Simulation summary

| Formula | Space group | Case | Method | Lattice constant a [Å] | Lattice constant c [Å] | Mean distance from the doped site to its 8 nearest neighbours [Å] | Change in volume per atom [%] |
|---|---|---|---|---|---|---|---|
| ZrCu2Ga | P63/mmc | niobium incorporated on the zirconium sublattice, site fraction 1/8 | r2SCAN | 4.150 | 8.037 | 2.686 | -0.913 |